GaInPSb (Pmm2), (100) biaxial strain, ε = +3% by PET-OMat-S (machine-learned potential) -> mean atomic volume 29.2 Å³ per atom
CuNiYZn (R3m) by r2SCAN -> mean atomic volume 16.9 Å³ per atom
La5O12W2 (C2/m) by r²SCAN+U -> incompressibility 150 GPa
IrNb (P4/mmm), (110) biaxial strain, ε = -1.6% by HSE06 -> lowest optical phonon frequency at Γ (imaginary shown as negative) 152.1 cm⁻¹
Ge8S3Se4Te (R3m) by LDA (remark: doubtful: the gap is so narrow that the bands may be crossed or inverted) -> calculated minimum direct band gap 0.553 eV
C4H6N8O8 (P2_1) by r²SCAN+rVV10 shifted to the HSE06 gap -> direct absorption edge (α = 1 μm⁻¹) 5.37 eV, calculated offset of the absorption onset above the band gap 0.06 eV, direct absorption edge (α = 10 μm⁻¹) 5.48 eV, absorption coefficient at 589 nm from direct transitions 0.00 per μm, limiting efficiency of a 0.5-micrometre-thick solar cell based on the direct absorption spectrum 0.0 %
CuGeO3 (Pbam) by r²SCAN+U -> O 2p PDOS per atom integrated over occupied states 5.1, centre of gravity of the occupied O 2p states with respect to the top of the valence band -3.16 eV
InSn2Br5 (I4/mcm), holes by HSE06 + SOC -> absolute Seebeck coefficient S(T = 900 K) at doping level N = 1e+18 cm⁻³ 746 uV/K, absolute Seebeck coefficient S(T = 900 K) at doping level N = 1e+19 cm⁻³ 547 uV/K, absolute Seebeck coefficient S(T = 900 K) at doping level N = 1e+20 cm⁻³ 349 uV/K, absolute Seebeck coefficient S(T = 900 K) at doping level N = 1e+21 cm⁻³ 151 uV/K
antiperovskite InLa3O (Pm-3m), 0.5 GPa by MACE-MPA-0 (machine-learned potential) -> lowest optical phonon frequency at Γ (imaginary shown as negative) 64.72 cm⁻¹
NaCaLuF6 (P3) by r2SCAN -> enthalpy of formation -4.08 eV/atom
CaO4V2 (R3m) by r²SCAN+U -> net magnetization 0.00 μB per atom
amorphous Si52Mg48 oxide by r²SCAN with HSE06's shift (remark: a learned potential made the glass) -> calculated Tauc band gap 5.829 eV, n at 633 nm 1.584
Co3Fe4Rh (P4/mmm) by r2SCAN -> elastic stiffness constant C11 358 GPa, elastic stiffness constant C12 84.2 GPa, elastic stiffness constant C13 155 GPa, elastic stiffness constant C33 295 GPa, elastic stiffness constant C44 138 GPa, elastic stiffness constant C66 68.7 GPa
BaPtSiSr (R3m) by r²SCAN+rVV10 -> elastic stiffness constant C11 53.6 GPa, elastic stiffness constant C12 18.6 GPa, elastic stiffness constant C13 6.0 GPa, elastic stiffness constant C33 36.0 GPa, elastic stiffness constant C44 2.1 GPa, elastic stiffness constant C14 1.1 GPa
MoS4W (P-6m2) by BEEF-vdW -> mean atomic volume 19.5 Å³ per atom
AlGaSb2 (R3m), vanadium substituting for Ga by r²SCAN+rVV10 with HSE06 band edges -> spectral width of the emission at room temperature (h⁺ capture, initial q = -1) 0.18 eV